hexagonal gold tantalum oxide (Au3Ta7O19) in P63/m | r2SCAN+rVV10 | volume of the unit cell 697.2 Å³ | number of atoms in the cell 58
orthorhombic Mn-Fe-Ga compound MnFeGa in Pnma | r²SCAN | volume of the unit cell 158.5 Å³ | number of formula units Z 4
NaBa3NbO6 in R-3c | r2SCANh | volume of the unit cell (hexagonal axes) 1088 Å³ | number of formula units Z 6
rhombohedral rubidium holmium telluride (RbHoTe2) in R-3m | r2SCAN+rVV10 | volume of the unit cell (hexagonal axes, 12 atoms) 435.5 Å³